Calculated properties

DFT-r2SCAN predicts that Nb8Al in Fmmm, orthorhombic has a Drude plasma energy ħΩ_p of 3.69 eV, an RMS Fermi velocity of 3.14 ×10⁵ m/s, a bulk resistivity × electron mean free path of 12.2 ×10⁻¹⁶ Ω m², a ħω_p,min of 3.22 eV, a plasma frequency along the direction where it is highest of 3.92 eV and a resistivity × MFP along the best axis of 11.0 ×10⁻¹⁶ Ω m².

DFT-r2SCAN predicts that lead orthostannate in P42/mbc, tetragonal has an n-type DOS effective mass of 0.34 m_e, an effective density of states for electrons at T = 300 K of 5e+18 cm^-3, an energy separation between the two lowest conduction bands of 0.11 eV, an effective mass of a hole (m*h) of 2.0 m_e, a hole density-of-states effective mass of 4.0 m_e and a VB effective density of states at 300 K of 2e+20 cm^-3.

DFT-r2SCAN predicts that Hf2TiNi3 in Pmmn has a maximum ρλ over the transport axes of 35.5 ×10⁻¹⁶ Ω m².

r2SCAN+rVV10 predicts that the SrSi6N8 (010) [Imm2]/Li2Te (111) [Fm-3m] interface has a work of separation W_sep of 0.720 J/m2, a minimum distance across the interface d_min of 1.89 angstrom and an interface dipole potential of 3.11 eV.